DFT results

rhombohedral AuRbF6 (space group R-3, no. 148), conduction electrons by r²SCAN+SOC (remark: The electrons are so heavy that they may hop rather than move in bands, which the calculation assumes) => Seebeck coefficient at 600 K (doping 1e+18 per cm³) -875 μV/K, Seebeck coefficient at 600 K (doping 1e+19 per cm³) -676 μV/K, Seebeck coefficient at 600 K (doping 1e+20 per cm³) -478 μV/K, Seebeck coefficient at 600 K (doping 1e+21 per cm³) -278 μV/K